Calculated properties

Compound  Symmetry  Case  Functional  Result
B6P  R-3m  -  r²SCAN  mean Bader effective charge QB of B 0.13 e; mean Bader effective charge QB of P -0.79 e
Ca4Mg3Ir2  C2/m  -  r²SCAN  Fermi-level DOS projected onto Ca 3d orbitals (per eV per Ca atom) 0.45; Fermi-level DOS projected onto Ir 5d orbitals (per eV per Ir atom) 0.32
Zn4MgTe5  P3m1  -  G0W0 with spin-orbit coupling  theoretical energy band gap 2.4 eV
ScAsTe3  R3m  temperature: 300  r²SCAN+rVV10  lattice thermal conductivity along the c axis at 300 K (BTE, r2SCAN) 0.97 W/m·K